DFT results

formula & symmetry & method & result \\
\hline
Cs$_{4}$Au$_{3}$ & #220 & r²SCAN & unscreened free-carrier plasma energy ħω_p 1.34 eV; lowest-energy plasmon 1.77 eV; width of the transparency window above the plasmon 0.00 eV; total solar absorptance of an opaque surface 79 %; T$_{lum}$ (film thickness 10 nm) 94 %; average imaginary part of the interband relative permittivity (800–2500 nm) 5.9 \\
Ba5Sr2In5 & R-3m & r²SCAN & unscreened free-carrier plasma energy ħω_p 1.65 eV; lowest-energy plasmon 9.13 eV; −ε$_{1}$/ε$_{2}$ at 633 nm 0.57; total solar absorptance of an opaque surface 42 %; T$_{lum}$ (film thickness 10 nm) 44 %; width of the hyperbolic region 0.00 eV \\
LaPt4B & P6/mmm & r²SCAN & unscreened free-carrier plasma energy ħω_p 3.90 eV; lowest bare plasma energy over all polarisations 2.68 eV; lowest-energy plasmon 19.50 eV; −ε$_{1}$/ε$_{2}$ at 633 nm 0.13; total solar absorptance of an opaque surface 40 %; T$_{lum}$ (film thickness 10 nm) 21 % \\
AgIn2Al & R3m & r²SCAN & unscreened free-carrier plasma energy ħω_p 7.93 eV; lowest bare plasma energy over all polarisations 5.88 eV; lowest-energy plasmon 11.03 eV; −ε$_{1}$/ε$_{2}$ at 633 nm 0.96; total solar absorptance of an opaque surface 16 %; T$_{lum}$ (film thickness 10 nm) 11 % \\
KMo3Se3 & P63/m & r²SCAN & unscreened free-carrier plasma energy ħω_p 1.74 eV; lowest bare plasma energy over all polarisations 0.04 eV; lowest-energy plasmon 0.79 eV; interband transition threshold 1.94 eV; width of the transparency window above the plasmon 1.14 eV; total solar absorptance of an opaque surface 65 % \\
Nb$_{2}$NiIr & #123 & r²SCAN & unscreened free-carrier plasma energy ħω_p 6.58 eV; lowest bare plasma energy over all polarisations 6.52 eV; lowest-energy plasmon 13.74 eV; −ε$_{1}$/ε$_{2}$ at 633 nm 0.12; total solar absorptance of an opaque surface 34 %; T$_{lum}$ (film thickness 10 nm) 13 % \\
ScCo$_{2}$RhB & #123 & r²SCAN & unscreened free-carrier plasma energy ħω_p 2.18 eV; lowest bare plasma energy over all polarisations 1.68 eV; lowest-energy plasmon 14.99 eV; −ε$_{1}$/ε$_{2}$ at 633 nm 0.00; total solar absorptance of an opaque surface 46 %; T$_{lum}$ (film thickness 10 nm) 22 % \\
LaMg$_{4}$Zn$_{2}$ & #136 & r²SCAN & unscreened free-carrier plasma energy ħω_p 3.42 eV; lowest bare plasma energy over all polarisations 3.26 eV; lowest-energy plasmon 11.42 eV; −ε$_{1}$/ε$_{2}$ at 633 nm 0.97; total solar absorptance of an opaque surface 29 %; T$_{lum}$ (film thickness 10 nm) 25 % \\
NbMoSi & #189 & r²SCAN & unscreened free-carrier plasma energy ħω_p 2.33 eV; lowest bare plasma energy over all polarisations 1.88 eV; lowest-energy plasmon 21.87 eV; total solar absorptance of an opaque surface 43 %; T$_{lum}$ (film thickness 10 nm) 13 %; width of the hyperbolic region 0.00 eV \\
Ca$_{5}$Rh$_{2}$Zn$_{5}$ & #12 & r²SCAN & unscreened free-carrier plasma energy ħω_p 3.70 eV; lowest bare plasma energy over all polarisations 2.95 eV; lowest-energy plasmon 11.04 eV; −ε$_{1}$/ε$_{2}$ at 633 nm 0.48; total solar absorptance of an opaque surface 35 %; T$_{lum}$ (film thickness 10 nm) 36 % \\
C15 LaNi$_{2}$ & - & r²SCAN & unscreened free-carrier plasma energy ħω_p 3.65 eV; lowest-energy plasmon 12.69 eV; total solar absorptance of an opaque surface 39 %; T$_{lum}$ (film thickness 10 nm) 17 %; average imaginary part of the interband relative permittivity (800–2500 nm) 50 \\
La$_{3}$Ni$_{2}$P$_{2}$N$_{3}$ & #139 & r²SCAN & unscreened free-carrier plasma energy ħω_p 3.14 eV; lowest bare plasma energy over all polarisations 1.19 eV; lowest-energy plasmon 12.85 eV; total solar absorptance of an opaque surface 63 %; T$_{lum}$ (film thickness 10 nm) 47 %; width of the hyperbolic region 0.13 eV \\
CoNbTe$_{5}$ & #63 & r2SCAN+rVV10 & unscreened free-carrier plasma energy ħω_p 2.84 eV; lowest bare plasma energy over all polarisations 1.95 eV; lowest-energy plasmon 18.39 eV; total solar absorptance of an opaque surface 54 %; T$_{lum}$ (film thickness 10 nm) 31 %; width of the hyperbolic region 0.00 eV \\
Ti6ZnC4 & Cmcm & r²SCAN & unscreened free-carrier plasma energy ħω_p 2.76 eV; lowest bare plasma energy over all polarisations 1.83 eV; lowest-energy plasmon 20.13 eV; total solar absorptance of an opaque surface 50 %; T$_{lum}$ (film thickness 10 nm) 28 %; width of the hyperbolic region 0.00 eV \\
La$_{2}$Pt$_{6}$Si & #12 & r²SCAN & unscreened free-carrier plasma energy ħω_p 3.70 eV; lowest bare plasma energy over all polarisations 3.27 eV; lowest-energy plasmon 12.73 eV; −ε$_{1}$/ε$_{2}$ at 633 nm 0.06; total solar absorptance of an opaque surface 44 %; T$_{lum}$ (film thickness 10 nm) 22 % \\
Sc2Co & I4/mmm & r²SCAN & unscreened free-carrier plasma energy ħω_p 3.16 eV; lowest-energy plasmon 12.92 eV; total solar absorptance of an opaque surface 50 %; T$_{lum}$ (film thickness 10 nm) 30 %; width of the hyperbolic region 0.00 eV; average imaginary part of the interband relative permittivity (800–2500 nm) 22 \\